Computed values

Task: estimate the HSE result for Cu1 Ga1 Te2 (P3m1).
Answer: calculated bandgap energy 0.00 eV
Measurements on Cu1 Ga1 Te2 (chalcopyrite, I-42d) find a band gap of 1.23 eV.

Q: What does r²SCAN give for Co24Al5 (I-43m)?
A: The smallest cobalt–cobalt separation d<sub>min</sub> is 2.26 angstrom and the NN Co–Al separation is 2.48 angstrom.

Q: What does r²SCAN+rVV10 give for a Nb(110)/Ta-terminated Ta<sub>2</sub>N(10−11) stack?
A: The interface separation energy is 4.55 J m⁻², the adhesion work (no more than twice the surface energy of the metal) is 4.55 J m⁻², the Young's contact angle is 33.1 degrees and the equilibrium interfacial distance d<sub>0</sub> is 1.56 angstrom.

Q: What does r²SCAN give for Ag1 As1 S3 Zn1 (Cc)?
A: The n for E ∥ (θ = 38° from z, φ = 0° from x) is 2.574, the refractive index for polarisation parallel to the b-axis is 2.743 and the n for E ∥ (θ = 52° from z, φ = 180° from x) is 2.818.

Task: estimate the r²SCAN result for B2 Bi1 H1 O5 (P3<sub>1</sub>).
Answer: maximum thickness-shear electromechanical coupling coefficient k² 9.8 %, highest transverse thin-film piezoelectric coefficient e<sub>31</sub>,f 0.77 C/m2 and energy harvesting figure of merit in the optimum orientation 3.0 GPa

Task: estimate the r²SCAN result for Ir4 Mg3 Nb1 (P4/mmm) (remark: metallic, and in good metals electrons carry most of the heat).
Answer: electronic thermal conductivity LσT at 300 K (Wiedemann–Franz) 150 W/m·K, bulk/shear modulus ratio 1.91, longitudinal speed of sound 4.98 km s⁻¹, transverse sound velocity 2.77 km s⁻¹, average sound velocity 3.08 km s⁻¹, Debye temperature (Θ<sub>D</sub>) 372 K and minimum lattice thermal conductivity 0.96 W/m·K

Task: estimate the r²SCAN+rVV10 result for Si<sub>3</sub>Ge(210) (P-4m2) [diamond structure (310)] with a PdF<sub>4</sub>(010) (Fdd2) overlayer.
Answer: shortest film–substrate distance 1.58 angstrom

Task: estimate the LDA result for Ga1 In1 S1 Se1 (Pmn2<sub>1</sub>).
Answer: formation energy per atom -0.54 eV atom⁻¹

Task: estimate the optPBE-vdW result for Ba2 Bi1 O6 Sc1 (R-3).
Answer: calculated bandgap energy 1.56 eV

Task: estimate the r²SCAN result for K1 Li3 S4 Si1 (P-1).
Answer: formation energy per atom -1.37 eV atom⁻¹

Task: estimate the GGA-PBEsol result for Cs1 Sb1 Zn1 (P-6m2).
Answer: Debye temperature from elastic constants 187.4 K

Task: estimate the r²SCAN result for Ga3 Ge2 Nb1 O14 Sr3 (P321) (at 300 K).
Answer: median phonon MFP for thermal transport 12 nm, v<sub>median</sub> of heat-carrying phonons 2.6 km s⁻¹ and thermal-conductivity-weighted median phonon lifetime 4.1 ps

Task: estimate the r²SCAN+U result for the (110) surface of CrCl2 (Pnnm) (ending in Cl over Cl and 2 Cr).
Answer: μ<sub>loc</sub> (topmost Cr atoms) 3.42 μB

Q: What does mBJ give for Cd3 Mg1 S4 (R3m)?
A: The hole effective mass (harmonic mean over directions) is 0.668 m0.

Task: estimate the HSE result for Cd3 Cs4 F12 Na1 (Im-3m).
Answer: calculated energy gap for one spin direction 6.64 eV

Q: What does PBEsol+DMFT give for Fe2 I1 K1 O6 (R3)?
A: The maximum long-time d-shell magnetic moment in the paramagnetic phase is 4.691 μB and the max. d-shell μ<sub>inst</sub> is 4.719 μB.